## TiFe₄Al in #216
r2SCAN results
absorption cross section per unit volume of a small sphere in water from 400 to 700 nm: 13 μm²/μm³
absorption cross section per unit volume of a small sphere in water from 700 to 1350 nm: 4.1 μm²/μm³

## Mg6GaSn in P4/mmm
r2SCAN results
shear modulus: 27.5 GPa
modulus of elasticity: 68.9 GPa
negative ratio of transverse to axial strain: 0.26
density: 3.28 g/cm^3
hydrostatic bulk modulus: 46.9 GPa
universal elastic anisotropy index: 0.03

## La4Sb2N in I4/mmm
r2SCAN+rVV10 results
principal component of the electric field gradient at the antimony site: -5.36 ×10²¹ V/m²
asymmetry parameter η of the Sb EFG tensor: 0.00
Sb quadrupolar coupling constant CQ (absolute value): 70.4 MHz
position of the highest-frequency peak in the antimony NQR spectrum: 21.1 MHz
principal component of the electric field gradient at the nitrogen site: 4.89 ×10²¹ V/m²
asymmetry parameter η of the N EFG tensor: 0.00

## zinc-blende ZnS in #216, Ag–Na defect pair (Ag_Zn–Na_Zn)
r2SCAN results
pairing energy for Ag_Zn⁺ + Na_Zn⁻ → (Ag_Zn–Na_Zn)⁰ (isolated defects minus complex): 0.33 eV
pairing energy for Ag_Zn⁰ + Na_Zn⁻ → (Ag_Zn–Na_Zn)⁻ (isolated defects minus complex): 0.09 eV
pairing energy for Ag_Zn⁻ + Na_Zn⁻ → (Ag_Zn–Na_Zn)²⁻ (isolated defects minus complex): -0.48 eV

## ScSeCl, neutral Sc vacancy (V_Sc) in a sheet, 36-atom cell
PBEsol results
remark: doubtful: the moment doesn't fit the electron count, so bands are partly filled on this k-mesh
net spin magnetization integrated over the cell: 0.500 Bohr magnetons
maximum spin magnetic moment on a single atom: 0.190 Bohr magnetons

## BaPd₃Ga in #8
r2SCAN results
minimum palladium–gallium bond distance d_min: 2.48 Å
minimum barium–palladium bond distance d_min: 3.07 Å

## TiMo₃S₄Te₄ in #156, -0.5% uniaxial strain along [11-20]
r2SCAN+D3(BJ) results
wavenumber of the lowest-lying optical phonon at the Brillouin zone centre (negative if imaginary): 16.04 cm-1

## ordered CuIn₀.₅Ga₀.₅Se₂ in #82
r2SCAN results
average on-site force constant of Cu: 60 N/m
average on-site force constant of In: 136 N/m
average on-site force constant of Ga: 143 N/m
average on-site force constant of Se: 136 N/m

## ZrTeSe in #164, random alloy
r2SCAN+rVV10 results
ΔE_mix: 11.1 meV per atom
symmetric Margules parameter W: 0.066 eV per shared site
density: 5.73 g/cm^3
excess volume over the linear Vegard interpolation between end members: 2.0 %

## Sc₂Ti₂O₇ in #12
r2SCAN results
wavenumber of the lowest-lying optical phonon at the Brillouin zone centre (negative if imaginary): 103.2 cm-1

## Sn₂Te₅ in #12
HSE06 + SOC results
thermoelectric power of the undoped crystal at 300 K: 136 μV/K
thermoelectric power of the undoped crystal at 600 K: 95 μV/K
thermoelectric power of the undoped crystal at 900 K: 82 μV/K

## MnV₂S₂Se₂ in #12, spins parallel
HSE12s results
magnetic moment: 0.7 Bohr magnetons per atom

## cubic SrMg (111)/tetragonal BaCu₂O₂ (100)
r2SCAN+rVV10 with HSE06 band edges results
remark: this method failed a lab check: a barrier's change between two metals on one substrate
Schottky barrier Φn: 0.193 eV
Schottky barrier Φp: 2.39 eV

## YRh₄Ga₂Al(011̄8) in #166, Rh termination above YRh₂Ga₂Al
r2SCAN results
WF: 4.2 eV

## Cs₂AuAs in #63
PET-OMAD-S+D3(BJ) (machine-learned potential) results
remark: doubtful: it relaxed to a cell whose proportions differ from the given one's by over 8%
ΔHf: -0.5 eV/atom

## PdSO₄ (palladous sulfate) in #15
r2SCAN results
remark: without LO-TO splitting
maximum zone-center phonon frequency (no LO-TO splitting): 1140 cm-1